Ca$_{2}$LaSi$_{4}$ (space group Immm) was studied in r²SCAN, where its ε″ (interband, 3 eV) equals 13 and its ε″ (interband, 5 eV) equals 7.2.

The W 4f core level of monoclinic yttrium oxytungstate (reference: tungsten, in space group 229) was studied in r²SCAN, where its core-electron binding energy (CEBE) measured from the VB top equals 33.04 eV, its XPS chemical shift equals 1.64 eV, its initial-state shift equals 0.14 eV and its BE shift due to core-hole screening equals 1.50 eV.

BaSrMo2O8 (space group Pm) (-0.8% biaxial strain in the (100) plane) was studied in r²SCAN, where its lowest zone-center optical phonon frequency (negative if imaginary) equals 46.01 cm^-1.

Within r²SCAN+rVV10, La$_{3}$Y$_{2}$ScTe$_{6}$ (space group C2/m) is found to have a CIELAB lightness L* of 52, a CIELAB a* of 18, a b* of 14 and a colour coordinate C* (CIELAB) of 23.

CaMgNi4 (space group F-43m) was studied in r²SCAN, where its optical reflectivity R at 450 nm equals 50 %, its optical reflectivity R at 550 nm equals 62 %, its optical reflectivity R at 633 nm equals 64 % and its optical reflectivity R at 650 nm equals 64 %.

Sc$_{3}$OsC$_{4}$ (space group C2/m) was studied in HSE06 + SOC, where its electrical conductivity per relaxation time σ/τ of the undoped material in its most conductive direction at room temperature equals 260 ×10¹⁸ per Ω m s, its electrical conductivity per relaxation time σ/τ of the undoped material in its most conductive direction at 600 K equals 260 ×10¹⁸ per Ω m s, its electrical conductivity per relaxation time σ/τ of the undoped material in its most conductive direction at 900 K equals 260 ×10¹⁸ per Ω m s, its second-largest principal value of intrinsic σ/τ at room temperature equals 100 ×10¹⁸ per Ω m s, its second-largest principal value of intrinsic σ/τ at 600 K equals 98 ×10¹⁸ per Ω m s and its second-largest principal value of intrinsic σ/τ at 900 K equals 96 ×10¹⁸ per Ω m s.

Within r²SCAN+rVV10, BaLaCuS$_{3}$ (space group Pnma) (T/K = 300) is found to have a lattice thermal conductivity (κ$_{l}$) along [100] of 1.6 W m-1 K-1, a b-axis lattice thermal conductivity of 2.7 W m-1 K-1 and a κ$_{L}$,c of 1.3 W m-1 K-1.

Ti$_{2}$Co$_{2}$Ir$_{2}$GaAl (space group P$\bar{4}$m2) was studied in r²SCAN (remark: metallic, and in good metals electrons carry most of the heat), where its B/G equals 2.13, its P-wave velocity V$_{P}$ equals 5.64 km s⁻¹, its S-wave velocity V$_{S}$ equals 3.03 km s⁻¹, its average sound velocity equals 3.38 km s⁻¹, its T$_{D}$ equals 423 K and its κ$_{L}$,min equals 1.1 W m-1 K-1.

Within r²SCAN, Ba$_{2}$DySbO$_{6}$ (space group Fm$\bar{3}$m) is found to have an ω$_{LO}$,max of 713 cm^-1.

Within r²SCAN+rVV10, TlAgScCl5 (space group C2/c) is found to have a Tl 6s PDOS per atom integrated over occupied states of 2.0, a Tl 6s-band center vs. VBM (occupied states) of -3.18 eV, a Tl 6p PDOS per atom integrated over occupied states of 0.7, an Ag 4d PDOS per atom integrated over occupied states of 9.9, an Ag 4d-band center vs. VBM (occupied states) of -1.71 eV and a Sc 3d PDOS per atom integrated over occupied states of 1.5.

Within r²SCAN, Sc$_{4}$ON$_{3}$ (space group Pm$\bar{3}$m) is found to have a reflectance contrast between polarisations at 633 nm of 0 points, a mean imaginary relative permittivity ε″ due to interband transitions in the 800–2500 nm range of 3.2, a spectrally averaged (700–1350 nm) volume-normalised absorption of a small nanosphere in water of 34.9 μm² per μm³ and a spectrally averaged (400–700 nm) volume-normalised absorption of a small nanosphere in water of 5.4 μm² per μm³.

CaYZn (space group I4mm) was studied in r²SCAN, where its magnetic moment equals 0.00 μB/atom.

amorphous Ti$_{0.51}$Pb$_{0.4}$Nb$_{0.09}$O$_{1.65}$ was studied in r²SCAN+rVV10 (remark: a learned potential made the glass), where its glass-limit thermal conductivity at room temperature from Cahill's formula equals 0.67 W m-1 K-1, its glass-limit thermal conductivity from Cahill's formula for T ≫ Θ$_{D}$ equals 0.71 W m-1 K-1, its longitudinal sound speed c$_{L}$ equals 3.77 km s⁻¹ and its S-wave velocity equals 1.93 km s⁻¹.

Within HSE, CsUH$_{2}$Br$_{8}$ (space group P$\bar{1}$) is found to have a calculated E$_{g}$^dir of 2.94 eV.

Within HSE, Fr2BiCuCl6 (space group Fm-3m) is found to have a calculated E$_{g}$^dir of 3.15 eV, a calculated band gap including spin-orbit coupling of 1.57 eV and a calculated direct band gap with SOC of 2.09 eV.

Within r²SCAN, SrPdPtSn (space group R3m) is found to have a real dielectric function ε$_{1}$(633 nm) of -4.9 and an Im(ε) at 633 nm of 7.3.

YFeW$_{2}$O$_{8}$ (space group P$\bar{1}$) (T/K = 600) was studied in r²SCAN+U, where its percentage ratio of third-order to harmonic forces under classical thermal sampling equals 21, its percentage of the inverse lifetime of heat-carrying phonons due to four-phonon collisions equals 12 and its coherence contribution to lattice thermal conductivity in percent equals 38.

Within r²SCAN+U, a neutral Fe vacancy in double perovskite Ca$_{2}$FeWO$_{6}$ (Fe-rich conditions) is found to have a ΔE$_{f}$ of 1.61 eV.

Fe$_{15}$O$_{16}$ (space group P1) was studied in r²SCAN+U, where its V/N equals 10.7 Å3/atom.

C$_{3}$H$_{9}$N$_{3}$O$_{2}$ (space group P2$_{1}$2$_{1}$2$_{1}$) was studied in r²SCAN+rVV10 shifted to the HSE06 gap, where its RI at 589 nm (along a) equals 1.71, its RI at 589 nm (along b) equals 1.51 and its refractive index for 589 nm light polarised parallel to the c-axis equals 1.65.

RbGdS2 (space group R-3m) (at 600 K) was studied in r²SCAN+rVV10, where its ω at 50% κ$_{ph}$ accumulation equals 54 cm^-1 and its ω at 90% κ$_{ph}$ accumulation equals 104 cm^-1.

Zn2GaPN4 (space group I-4) was studied in r²SCANh, of the electrons alone, at long wavelengths, where its birefringence δ equals 0.011 and its optical index n equals 2.212.

Within HLE17, dicobalt nitride (Co$_{2}$N) (space group Pnnm) (shear strain of +1.8% between the [010] and [100] directions) is found to have an electronic density of states near the Fermi level (within about 0.2 eV) of 0.786 states/eV per atom.

Within r²SCAN, Y$_{2}$Ti$_{3}$Sn$_{4}$ (space group Pnma) is found to have an electric field gradient V$_{zz}$ at Y of -1.26 ×10²¹ V/m² and a quadrupole asymmetry parameter for yttrium of 0.71.

Within r²SCAN + SOC, Ba$_{5}$PtSe$_{4}$ (space group I4/mmm) (remark: The undoped crystal's own electrons and holes change the coefficient by 10 μV/K or more up to 10¹⁸ per cm³ at 900 K, and the second set's often at heavier doping and lower temperature too. Those values hang on the gap, and on giving electrons and holes the same relaxation time. r2SCAN usually makes a gap too narrow) is found to have an intrinsic a-axis conductivity per unit relaxation time (σ$_{a}$/τ) at T = 900 K of 0.0042 ×10¹⁸ per Ω m s.

Within r²SCAN+rVV10, rhombohedral Ba$_{3}$Nb$_{2}$O$_{8}$(01$\bar{1}$2) on a tetragonal BaHfN$_{2}$(001) substrate is found to have a work of separation (WoS) of 0.701 J/m^2, a minimum distance across the interface d$_{min}$ of 2.53 angstrom and an interface dipole Δ of 0.434 eV.

Ta$_{2}$Cr (space group I4/mmm) was studied in DFT-LDA, where its density ρ equals 15.20 g/cm^3, its formation energy with respect to competing phases equals 52 meV atom⁻¹ and its DOS at the Fermi level equals 1.11 per eV per atom.

orthorhombic SrZnO$_{2}$(001) on a tetragonal MnF$_{2}$(101) substrate was studied in r²SCAN+rVV10, where its work of separation (WoS) equals 1.45 J/m^2, its minimum distance across the interface d$_{min}$ equals 1.99 angstrom and its interface dipole Δ equals -0.671 eV.

Within r²SCAN+U, FeRhO$_{3}$ (space group P6$_{3}$/mmc) is found to have a net magnetization μ₀M with unconstrained spin directions of 0.00 T and a net magnetic moment per magnetic atom with unconstrained spin directions of 0.00 μ_B.

In$_{3}$SbO$_{7}$ (space group Cmcm) was studied in r²SCAN, where its In 5s PDOS per atom integrated over occupied states equals 0.6, its In 5s-band center vs. VBM (occupied states) equals -4.87 eV, its In 5p PDOS per atom integrated over occupied states equals 0.7, its In 5p-band center vs. VBM (occupied states) equals -3.18 eV, its Sb 5s PDOS per atom integrated over occupied states equals 0.7 and its Sb 5s-band center vs. VBM (occupied states) equals -8.20 eV.

Y6InP2Se3 (space group C2/m) was studied in r²SCAN, where its V/N equals 24.7 Å3/atom.

Within r²SCAN, Te substituting for Se (6-fold site) in Sc$_{6}$ZrSe$_{8}$ (space group I4/mmm) (1/16 substitution) is found to have a length of lattice vector a of 7.724 angstrom, a unit-cell parameter c of 10.95 angstrom, a mean distance between the dopant and its 6 nearest neighbours of 2.866 angstrom and an atomic volume change ΔΩ/Ω$_{0}$ of 2.064 %.